We ran PBEsol on HfSiC2 (P-4m2) and found that its lowest zone-centre optic mode frequency (negative when imaginary) is 212.2 1/cm.
When CdHgSe2 (P3m1) (keeping the HgMgSe2 lattice) is calculated with PET-MAD-S 1.6 (machine-learned potential), the lowest zone-centre optic mode frequency (negative when imaginary) is 26.38 1/cm.
When TiRuPtSi2 (I-4m2) is calculated with PET-OMat-S (machine-learned potential), the lowest zone-centre optic mode frequency (negative when imaginary) is 68.45 1/cm.
When AlInPAs (Pmm2) is calculated with r2SCAN, the lowest zone-centre optic mode frequency (negative when imaginary) is 85.41 1/cm.